First-principles data

## Si4N5 (space group C2/m)
PBEsol results
magnetic moment: 0.00 μB per formula unit